DFT results

At the r²SCAN level, Ni3Pt (space group P63/mmc) shows a shear modulus of 81 GPa and a tensile modulus of 214 GPa. At the r²SCAN+rVV10 level, Rb$_{2}$LiSbBr$_{6}$ (space group Fm$\bar{3}$m) shows a barycentre of the filled part of the Br 4p band referenced to the valence band edge E$_{v}$ of -2.05 eV. According to r²SCAN with HSE06 band edges, the Mn$_{Nb}$ defect in scheelite lutetium niobate (remark: further charges may be stable) has a luminescence band width at room temperature for capture of a hole by the defect with charge -1 of 0.69 eV. According to r²SCAN+rVV10, Ba$_{2}$MnSe$_{3}$ (space group Pnma) has an energy above the hull (EAH) of 0.0 meV atom⁻¹, an E$_{coh}$ per atom of 4.61 eV atom⁻¹ and a crystallographic density D$_{x}$ of 5.22 g/cc.